{"compound": "NbSn2", "space_group": "I4/mcm", "method": "PBEsol+DMFT", "electronic specific-heat coefficient γ [mJ/(mol K²)]": 5.160}